r2SCAN+rVV10 shifted to the HSE06 gap gives CrPSe3 (#62) a refractive index in the long-wavelength limit of 3.45, a high-frequency dielectric constant of 11.9, a refractive index at 589 nm of 3.68, a birefringence Δn at long wavelengths of 0.377, a Δn at 589 nm of 0.519 and a direct absorption onset at α = 1 μm⁻¹ of 1.00 eV.
r2SCAN shifted to the HSE06 gap gives Pr3WO6(BO3) (P63) a refractive index in the long-wavelength limit of 2.01, a high-frequency dielectric constant of 4.06, a refractive index at 589 nm of 2.05, a birefringence Δn at long wavelengths of 0.031, a Δn at 589 nm of 0.036 and an Abbe number (ν_d) of 35.
r2SCAN shifted to the HSE06 gap predicts that NaLaTi2O6 (R3) has a refractive index in the long-wavelength limit of 2.24, a high-frequency dielectric constant of 5.02, a refractive index at 589 nm of 2.32, a birefringence Δn at long wavelengths of 0.045, a Δn at 589 nm of 0.049 and an Abbe number (ν_d) of 20.
r2SCAN+rVV10 shifted to the HSE06 gap gives the barium aluminum telluride BaAl2Te4 (#125) a refractive index in the long-wavelength limit of 2.54, a high-frequency dielectric constant of 6.45, a refractive index at 589 nm of 2.74, a birefringence Δn at long wavelengths of 0.160, a Δn at 589 nm of 0.207 and a direct absorption onset at α = 1 μm⁻¹ of 3.20 eV.
r2SCAN shifted to the HSE06 gap predicts that Al3Sn(BO3)4 (#155) has a refractive index in the long-wavelength limit of 2.20, a high-frequency dielectric constant of 4.84, a refractive index at 589 nm of 1.64, a birefringence Δn at long wavelengths of 0.057, a Δn at 589 nm of 0.140 and a direct absorption onset at α = 1 μm⁻¹ of 1.08 eV.
r2SCAN shifted to the HSE06 gap gives NaEu(CO3)2 (#26) a refractive index in the long-wavelength limit of 1.90, a high-frequency dielectric constant of 3.60, a refractive index at 589 nm of 2.35, a birefringence Δn at long wavelengths of 0.348, a Δn at 589 nm of 0.669 and a direct absorption onset at α = 1 μm⁻¹ of 2.27 eV.
r2SCAN+rVV10 shifted to the HSE06 gap gives the potassium erbium bismuth sulfide K3ErBi2S6 (#12) a refractive index in the long-wavelength limit of 2.53, a high-frequency dielectric constant of 6.42, a refractive index at 589 nm of 2.74, a birefringence Δn at long wavelengths of 0.223, a Δn at 589 nm of 0.305 and an Abbe number (ν_d) of 9.3.
r2SCAN shifted to the HSE06 gap gives the lead lanthanum vanadium oxide PbLa3VO8 (#63) a refractive index in the long-wavelength limit of 2.09, a high-frequency dielectric constant of 4.38, a refractive index at 589 nm of 2.15, a birefringence Δn at long wavelengths of 0.018, a Δn at 589 nm of 0.026 and an Abbe number (ν_d) of 26.
r2SCAN+U shifted to the HSE06 gap predicts that TiNbO4 (Cm) has a refractive index in the long-wavelength limit of 2.98, a high-frequency dielectric constant of 8.88, a refractive index at 589 nm of 2.31, a birefringence Δn at long wavelengths of 0.750, a Δn at 589 nm of 0.603 and a direct absorption onset at α = 1 μm⁻¹ of 0.88 eV.
r2SCAN shifted to the HSE06 gap predicts that the lithium calcium mercury chloride Li2CaHgCl6 (#146) has a refractive index in the long-wavelength limit of 1.81, a high-frequency dielectric constant of 3.26, a refractive index at 589 nm of 1.84, a birefringence Δn at long wavelengths of 0.025, a Δn at 589 nm of 0.028 and an Abbe number (ν_d) of 28.
r2SCAN+rVV10 shifted to the HSE06 gap gives C16H20N2O (#5) a refractive index in the long-wavelength limit of 1.68, a high-frequency dielectric constant of 2.83, a refractive index at 589 nm of 1.71, a birefringence Δn at long wavelengths of 0.011, a Δn at 589 nm of 0.012 and an Abbe number (ν_d) of 31.
r2SCAN+rVV10 shifted to the HSE06 gap gives C13H19NO3 (#2) a refractive index in the long-wavelength limit of 1.74, a high-frequency dielectric constant of 3.02, a refractive index at 589 nm of 1.78, a birefringence Δn at long wavelengths of 0.313, a Δn at 589 nm of 0.369 and an Abbe number (ν_d) of 22.